[DFT-r2SCAN] Ti2Ag2Al [I4/mmm, No. 139]: shear modulus G = 57 GPa, E-modulus = 143 GPa
[DFT-r2SCAN] CsCOF3 [P21/c]: elastic constant C11 = 20.7 GPa, elastic constant C12 = 11.0 GPa, elastic constant C13 = 17.0 GPa, elastic constant C22 = 22.2 GPa, elastic constant C23 = 8.2 GPa, elastic constant C33 = 24.2 GPa
[r2SCAN+rVV10] Rb(O2)4 [C2/m]: formation energy = -0.4 eV/atom
[r2SCAN+rVV10] MgCdZn2Se4 [I-42m, No. 121], at 300 K: κ_ph ∥ a = 7.2 W/(m K), κ_L along b = 7.2 W/(m K), LTC along the c-axis = 6.6 W/(m K)
[DFT-r2SCAN] Rb2TlCdF6 [I4/m, No. 87]: net spin moment = 0.0 μB per atom
[DFT-r2SCAN] Mn2Ni9As [P4/mmm, No. 123]: magnetic moment at the Mn site = 3.54 μ_B
[DFT-r2SCAN] Gd5Ru2 [C2/c, No. 15]: mean Bader effective charge Q_B of Gd = 0.97 e, mean Bader effective charge Q_B of Ru = -2.42 e
[r2SCAN and r2SCAN+rVV10] vacancy-ordered double perovskite Rb2SnBr6 (remark: has imaginary modes): maximum polar-mode LO frequency ω_LO = 237 cm-1